According to r2SCAN+rVV10, wurtz-stannite AgCd<sub>2</sub>GaSe<sub>4</sub> (at T = 300 K) has an a-axis lattice thermal conductivity of 1.2 W/(m K), a κ<sub>L</sub> along b of 1.1 W/(m K) and a lattice part of the thermal conductivity along c of 1.3 W/(m K).
According to r2SCAN meta-GGA, Na<sub>2</sub>ReO<sub>3</sub> (sodium rhenium oxide) [P6<sub>3</sub>/mcm] (at T = 300 K) has an a-axis lattice thermal conductivity of 3.4 W/(m K), a κ<sub>L</sub> along b of 3.4 W/(m K) and a lattice part of the thermal conductivity along c of 2.8 W/(m K).
According to r2SCAN+rVV10, ScHBrCl [P6<sub>3</sub>mc] (at T = 600 K) has a lattice contribution to the thermal conductivity of 4.5 W/(m K), a lattice thermal conductivity κ<sub>l</sub> in the absence of isotopic disorder of 4.6 W/(m K), a κ<sub>L</sub> at 100 nm grain size of 3.7 W/(m K), a phononic thermal diffusivity of 2.2 mm²/s, a volumetric heat capacity at constant volume of 2.02 MJ/(m³ K) and a heat-capacity-weighted anharmonic phonon linewidth as a percentage of frequency of 3.3.
According to r2SCAN meta-GGA, MgZn<sub>2</sub>O<sub>3</sub> (magnesium zinc oxide) [Imm2] (at T = 600 K) has an a-axis lattice thermal conductivity of 17 W/(m K), a κ<sub>L</sub> along b of 12 W/(m K) and a lattice part of the thermal conductivity along c of 14 W/(m K).